First-principles data

Within r2SCAN+rVV10, KDyS2 in R-3m is found to have a vibrational Helmholtz energy A_vib at 50 K of 32 meV per atom, a vibrational Helmholtz energy A_vib at 100 K of 28 meV per atom, a vibrational Helmholtz energy A_vib at 200 K of 10 meV per atom, a vibrational Helmholtz energy A_vib at 298 K of -19 meV per atom, a vibrational Helmholtz energy A_vib at 600 K of -151 meV per atom and a vibrational Helmholtz energy A_vib at 1000 K of -386 meV per atom. CoCrS3 in P21/m was studied in DFT (r2SCAN), where its vibrational Helmholtz energy A_vib at 50 K equals 48 meV per atom, its vibrational Helmholtz energy A_vib at 100 K equals 47 meV per atom, its vibrational Helmholtz energy A_vib at 200 K equals 37 meV per atom, its vibrational Helmholtz energy A_vib at 298 K equals 18 meV per atom, its vibrational Helmholtz energy A_vib at 600 K equals -81 meV per atom and its vibrational Helmholtz energy A_vib at 1000 K equals -271 meV per atom.